## tetragonal SrGaAlTe4 [P4/nbm, no. 125], electron transport
r2SCAN + SOC results
thermoelectric power (TEP) at 300 K with doping of 1e+18 per cubic centimetre: -324 μV/K
thermoelectric power (TEP) at 300 K with doping of 1e+19 per cubic centimetre: -144 μV/K
thermoelectric power (TEP) at 300 K with doping of 1e+20 per cubic centimetre: -39 μV/K

## SrTaAsO6 [P312], holes
r2SCAN + SOC results
remark: The holes are so heavy that they may hop rather than move in bands, which the calculation assumes
thermoelectric power (TEP) at 300 K with doping of 1e+18 per cubic centimetre: 802 μV/K
thermoelectric power (TEP) at 300 K with doping of 1e+19 per cubic centimetre: 604 μV/K
thermoelectric power (TEP) at 300 K with doping of 1e+20 per cubic centimetre: 406 μV/K
thermoelectric power (TEP) at 300 K with doping of 1e+21 per cubic centimetre: 210 μV/K

## hexagonal RbSr(CO3)F [P-6m2, no. 187], electron transport
HSE06 + SOC results
thermoelectric power (TEP) at 300 K with doping of 1e+18 per cubic centimetre: -420 μV/K
thermoelectric power (TEP) at 300 K with doping of 1e+19 per cubic centimetre: -228 μV/K
thermoelectric power (TEP) at 300 K with doping of 1e+20 per cubic centimetre: -77 μV/K

## rhombohedral Sr4SnO6 [R-3c, no. 167], electron transport
HSE06 + SOC results
thermoelectric power (TEP) at 300 K with doping of 1e+18 per cubic centimetre: -361 μV/K
thermoelectric power (TEP) at 300 K with doping of 1e+19 per cubic centimetre: -175 μV/K
thermoelectric power (TEP) at 300 K with doping of 1e+20 per cubic centimetre: -50 μV/K

## La5YN6 [C2/m], holes
r2SCAN + SOC results
remark: The undoped crystal's own electrons and holes change the coefficient by 10 μV/K or more up to 10¹⁸ per cm³ at 300 K, up to 10²⁰ at 600 K and up to 10²⁰ at 900 K, and the second set's often at heavier doping and lower temperature too. Those values, of which some even have their sign reversed, hang on the gap, and on giving electrons and holes the same relaxation time. r2SCAN usually makes a gap too narrow. HSE06 gives these bands a gap of 0.74 eV
thermoelectric power (TEP) at 300 K with doping of 1e+18 per cubic centimetre: 404 μV/K
thermoelectric power (TEP) at 300 K with doping of 1e+19 per cubic centimetre: 342 μV/K
thermoelectric power (TEP) at 300 K with doping of 1e+20 per cubic centimetre: 192 μV/K
thermoelectric power (TEP) at 300 K with doping of 1e+21 per cubic centimetre: 87 μV/K

## B2 ScIr [Pm-3m], holes
HSE06 + SOC results
thermoelectric power (TEP) at 300 K with doping of 1e+18 per cubic centimetre: 15 μV/K
thermoelectric power (TEP) at 300 K with doping of 1e+19 per cubic centimetre: 15 μV/K
thermoelectric power (TEP) at 300 K with doping of 1e+20 per cubic centimetre: 14 μV/K
thermoelectric power (TEP) at 300 K with doping of 1e+21 per cubic centimetre: 28 μV/K

## half-Heusler ZrNiGe, valence-band holes
r2SCAN + SOC results
remark: The undoped crystal's own electrons and holes change the coefficient by 10 μV/K or more up to 10¹⁸ per cm³ at 600 K and up to 10¹⁹ at 900 K, and the second set's often at heavier doping and lower temperature too. Those values, of which some even have their sign reversed, hang on the gap, and on giving electrons and holes the same relaxation time. HSE06 gives these bands a gap of 0.82 eV
thermoelectric power (TEP) at 300 K with doping of 1e+18 per cubic centimetre: 626 μV/K
thermoelectric power (TEP) at 300 K with doping of 1e+19 per cubic centimetre: 428 μV/K
thermoelectric power (TEP) at 300 K with doping of 1e+20 per cubic centimetre: 235 μV/K
thermoelectric power (TEP) at 300 K with doping of 1e+21 per cubic centimetre: 76 μV/K

## Sr5Ga6O14 [P21/c], holes
HSE06 + SOC results
remark: The holes are so heavy that they may hop rather than move in bands, which the calculation assumes
thermoelectric power (TEP) at 300 K with doping of 1e+18 per cubic centimetre: 732 μV/K
thermoelectric power (TEP) at 300 K with doping of 1e+19 per cubic centimetre: 533 μV/K
thermoelectric power (TEP) at 300 K with doping of 1e+20 per cubic centimetre: 334 μV/K
thermoelectric power (TEP) at 300 K with doping of 1e+21 per cubic centimetre: 131 μV/K

## rhombohedral Zn2ScSbO6 [R3, no. 146], valence-band holes
HSE06 + SOC results
thermoelectric power (TEP) at 300 K with doping of 1e+18 per cubic centimetre: 760 μV/K
thermoelectric power (TEP) at 300 K with doping of 1e+19 per cubic centimetre: 561 μV/K
thermoelectric power (TEP) at 300 K with doping of 1e+20 per cubic centimetre: 364 μV/K
thermoelectric power (TEP) at 300 K with doping of 1e+21 per cubic centimetre: 171 μV/K

## monoclinic BaTi(AsO4)2 [C2/m, no. 12], valence-band holes
r2SCAN + SOC results
thermoelectric power (TEP) at 300 K with doping of 1e+18 per cubic centimetre: 708 μV/K
thermoelectric power (TEP) at 300 K with doping of 1e+19 per cubic centimetre: 510 μV/K
thermoelectric power (TEP) at 300 K with doping of 1e+20 per cubic centimetre: 312 μV/K
thermoelectric power (TEP) at 300 K with doping of 1e+21 per cubic centimetre: 123 μV/K

## orthorhombic yttrium scandate (YScO3) [Pnma, no. 62], electron transport
r2SCAN + SOC results
thermoelectric power (TEP) at 300 K with doping of 1e+18 per cubic centimetre: -694 μV/K
thermoelectric power (TEP) at 300 K with doping of 1e+19 per cubic centimetre: -497 μV/K
thermoelectric power (TEP) at 300 K with doping of 1e+20 per cubic centimetre: -305 μV/K
thermoelectric power (TEP) at 300 K with doping of 1e+21 per cubic centimetre: -156 μV/K

## trigonal CsK2Sc(PO4)2 [P-3m1, no. 164], valence-band holes
r2SCAN + SOC results
thermoelectric power (TEP) at 300 K with doping of 1e+18 per cubic centimetre: 776 μV/K
thermoelectric power (TEP) at 300 K with doping of 1e+19 per cubic centimetre: 578 μV/K
thermoelectric power (TEP) at 300 K with doping of 1e+20 per cubic centimetre: 381 μV/K
thermoelectric power (TEP) at 300 K with doping of 1e+21 per cubic centimetre: 190 μV/K

## CdZn3O4 [P3m1], electrons
r2SCAN + SOC results
remark: The undoped crystal's own electrons and holes change the coefficient by 10 μV/K or more up to 10¹⁸ per cm³ at 900 K, and the second set's often at heavier doping and lower temperature too. Those values hang on the gap, and on giving electrons and holes the same relaxation time. r2SCAN usually makes a gap too narrow. HSE06 gives these bands a gap of 1.70 eV
thermoelectric power (TEP) at 300 K with doping of 1e+18 per cubic centimetre: -254 μV/K
thermoelectric power (TEP) at 300 K with doping of 1e+19 per cubic centimetre: -97 μV/K
thermoelectric power (TEP) at 300 K with doping of 1e+20 per cubic centimetre: -29 μV/K

## delafossite YCuO2 [R-3m, no. 166], electron transport
HSE06 + SOC results
thermoelectric power (TEP) at 300 K with doping of 1e+18 per cubic centimetre: -552 μV/K
thermoelectric power (TEP) at 300 K with doping of 1e+19 per cubic centimetre: -355 μV/K
thermoelectric power (TEP) at 300 K with doping of 1e+20 per cubic centimetre: -170 μV/K
thermoelectric power (TEP) at 300 K with doping of 1e+21 per cubic centimetre: -49 μV/K

## hexagonal silicon dioxide (SiO2) [P6322, no. 182], valence-band holes
HSE06 + SOC results
thermoelectric power (TEP) at 300 K with doping of 1e+18 per cubic centimetre: 692 μV/K
thermoelectric power (TEP) at 300 K with doping of 1e+19 per cubic centimetre: 494 μV/K
thermoelectric power (TEP) at 300 K with doping of 1e+20 per cubic centimetre: 304 μV/K
thermoelectric power (TEP) at 300 K with doping of 1e+21 per cubic centimetre: 147 μV/K

## triclinic barium hexatitanate (BaTi6O13) [P-1, no. 2], electron transport
HSE06 + SOC results
remark: The electrons are so heavy that they may hop rather than move in bands, which the calculation assumes
thermoelectric power (TEP) at 300 K with doping of 1e+18 per cubic centimetre: -729 μV/K
thermoelectric power (TEP) at 300 K with doping of 1e+19 per cubic centimetre: -531 μV/K
thermoelectric power (TEP) at 300 K with doping of 1e+20 per cubic centimetre: -333 μV/K
thermoelectric power (TEP) at 300 K with doping of 1e+21 per cubic centimetre: -137 μV/K